Computed values

monoclinic LiCrTaS3 in Cm, #8 by r2SCAN+rVV10 (remark: the magnetic order is undecided) → maximum local moment m_max 3.10 Bohr magnetons, μ_0M_s 0.00 T, absolute spin polarisation at the Fermi level 0.00 %
Pt5AgSn2 in P4/mmm, (112) surface, slab: large by r2SCAN → ΔE_ads(H2O) at the r²SCAN level -0.36 eV, ΔE_ads(NH3) at the r²SCAN level -0.72 eV, adsorption energy of H2O relative to that of NH3 at the r²SCAN level 0.36 eV
hexagonal CsY2TlTe4 in P-6m2, #187 by r2SCAN → harmonic mean of the directional hole effective masses 0.716 m0
chalcopyrite AgInSe2, (102) slab, top layer AgInSe2, then AgInSe2, from the bulk band edges by r2SCAN+rVV10 → surface EA 5.25 eV
monoclinic CsRbH2Se2 in Pm, #6 by MACE-MPA-0 (machine-learned potential) (remark: doubtful: it relaxed to a cell whose proportions differ from the given one's by over 8%) → min. optical phonon freq. at Γ (imag. as negative) 22.81 cm-1
monoclinic C5H6NO7V3 in P21, #4 by r2SCAN+rVV10 → largest on-site spin moment (sphere-integrated) 0.62 Bohr magnetons, energy by which the best altermagnetic configuration is favored over the best non-altermagnetic one -0.7 meV per magnetic atom
orthorhombic BaAg10Zn2 in Fmmm, #69 by r2SCAN → unscreened plasma energy of the conduction electrons 4.98 eV, smallest principal Drude plasma energy ħω_p 4.84 eV, lowest-energy plasmon 7.43 eV, localized surface plasmon resonance quality factor −ε1/ε2 at 633 nm 1.8, solar absorptivity of the opaque material 21 %, daylight transmittance of a 10 nm film 36 %
trigonal RbV(SO4)2 in P-3, #147 by r2SCAN+U → total magnetic moment per atom 0.17 Bohr magnetons per atom
trigonal Sr5Cd12SnAs12 in P-31m, #162 by r2SCAN+rVV10 → volume 25.2 Å^3/atom
monoclinic LiLa2NpS6 in P21/c, #14 by r2SCAN → volume 23.6 Å^3/atom
Y2Pt8Sb in Amm2 by r2SCAN → interband ε2 at 3 eV 13, interband ε2 at 5 eV 7.0
tetragonal MnCo3Pt2Ni2 in P-4m2, #115, at 4 gigapascals by TM → calculated VBM–CBM gap 0.00 eV
orthorhombic MoPt2GeSi2 in Pmc21, #26 by r2SCAN → unsigned quadrupole coupling constant (QCC) of Ge 48.2 MHz, highest NQR transition frequency for Ge 7.52 MHz
rhombohedral La2SeCl2 in R-3m, #166 by r2SCAN+rVV10 → 450 nm reflectance 26 %, 550 nm reflectance 31 %, 633 nm reflectance 31 %, 650 nm reflectance 29 %
tetragonal HfTi2AgN in P4/mmm, #123 by r2SCAN → avg. Im ε_inter for λ from 800 to 2500 nm 26
orthorhombic Ca3AlAs3 in Pnma, #62, interstitial H atom (H_i) by the study of a defect (r2SCAN+rVV10, against HSE06's band edges) → ΔHf of the defect at EF = E_VBM + Eg/2 in its most favorable growth limit 1.28 eV